Calculated properties

At the r2SCAN+rVV10 level, Bi2AuBa (Cmcm) shows a nearest neighbours (Au–Bi) of 2.80 Å and a nearest neighbours (Ba–Bi) of 3.67 Å.
At the r2SCAN+rVV10 level, MnN2F2 (C2/m) shows a mean field temperature of 10 K and a Curie Weiss temperature of 10 K.